Calculated properties

HSE06 run on Sr3Sn2GeF18 (space group #155) finished: cell volume V (hexagonal axes, Z = 3) = 1215 Å³
r²SCAN+rVV10 run on Y2Te3 (space group #12) finished: cell volume V = 1381 Å³, number of atoms in the cell = 40, volume per atom = 34.52 Å³